DFT results

Q: What does DFT-r2SCAN give for SrRh2Ga (#166)?
A: The calculated energy gap is 0.00 eV.

Q: What does DFT-r2SCAN give for InGaLu2O6 (#12)?
A: The calculated energy gap is 3.54 eV.

Q: What does r²SCAN+rVV10 give for LiAgIn2S4 (#82)?
A: The calculated energy gap is 1.73 eV.

As measured, HfSe2 (P-3m1) at ambient pressure has a band gap of 1.13 eV.
Task: estimate the HSE06+D3 result for HfSe2 (R-3m) (at 1 GPa) (remark: doubtful: two programs disagree under rev-vdW-DF2).
Answer: calculated energy gap 0.91 eV

Task: estimate the DFT-r2SCAN result for Fe2Pd9Cu (#123).
Answer: calculated energy gap 0.00 eV

Task: estimate the DFT-r2SCAN result for CaPdNiP2 (#119).
Answer: calculated energy gap 0.00 eV

Task: estimate the DFT-HSE06 result for Mg3Pt2CuGa3 (#189).
Answer: calculated energy gap 0.00 eV

Q: What does r²SCAN+rVV10 give for In2AlAs3 (#36)?
A: The calculated energy gap is 0.96 eV.

Q: What does DFT-HSE06 give for Ba3Hf2Se7 (I4/mmm)?
A: The calculated energy gap is 0.98 eV.

Task: estimate the DFT-r2SCAN result for Sr4Nb2O9 (#1).
Answer: calculated energy gap 2.35 eV

Q: What does DFT-HSE06 give for LaAg3P2S8 (#15)?
A: The calculated energy gap is 3.04 eV.

Q: What does DFT-r2SCAN give for Ni4AuGa3 (#65)?
A: The calculated energy gap is 0.00 eV.

Q: What does DFT-HSE06 give for C4N4S4Cl2 (Pbca)?
A: The calculated energy gap is 1.77 eV.

Q: What does DFT-HSE06 give for Sr3Ti2PbO9 (#164)?
A: The calculated energy gap is 3.96 eV.

Task: estimate the DFT-HSE06 result for a random alloy of AgGaTe0.2S1.8 (I-42d).
Answer: calculated energy gap 1.93 eV

Task: estimate the r²SCAN+U result for vanadomalayaite (CaVSiO5).
Answer: calculated energy gap 0.89 eV

Q: What does DFT-HSE06 give for LuAg(CO3)2 (#15)?
A: The calculated energy gap is 4.90 eV.

Task: estimate the DFT-HSE06 result for ordered Mg0.8Hg0.2S (#36).
Answer: calculated energy gap 3.38 eV

Task: estimate the DFT-PBEsol result for MgMo2Se4 (Fd-3m) (remark: not the ground state).
Answer: calculated energy gap 0.00 eV

Q: What does DFT-HSE06 give for Na3Tl3CoO8 (#166)?
A: The calculated energy gap is 1.83 eV.

Task: estimate the DFT-HSE06 result for Cs2Sn2Te2Se (#12).
Answer: calculated energy gap 0.54 eV

Task: estimate the HSE06+D3(BJ) result for C3H5AuFN (#11).
Answer: calculated energy gap 4.61 eV

Q: What does DFT-HSE06 give for Rb2Se3O7 (#2)?
A: The calculated energy gap is 5.20 eV.

Task: estimate the r²SCAN+rVV10 result for C7H9NO2S (P1).
Answer: calculated energy gap 4.30 eV

Task: estimate the DFT-HSE06 result for NaLi2Rh3Se6 (#148).
Answer: calculated energy gap 1.52 eV

Q: What does DFT-r2SCAN give for Cu2WO6 (#7)?
A: The calculated energy gap is 0.09 eV.

Task: estimate the DFT-r2SCAN result for Zr12CuIn3 (P4/mmm).
Answer: calculated energy gap 0.00 eV

Task: estimate the DFT-r2SCAN result for Mg2Ga (#129) (lattice fixed to that of Mg2Si).
Answer: calculated energy gap 0.00 eV

Q: What does DFT-HSE06 give for Np2PON (#156)?
A: The calculated energy gap is 1.31 eV.

Task: estimate the rMS-RPBEl result for RbLiHgTe (#216).
Answer: calculated energy gap 1.73 eV

Q: What does DFT-HSE06 give for Sc2CHF (#156)?
A: The calculated energy gap is 1.94 eV.

Task: estimate the SCAN result for TaSi2C3 (#156) (ε_[0001] = -1%, uniaxial).
Answer: calculated energy gap 0.00 eV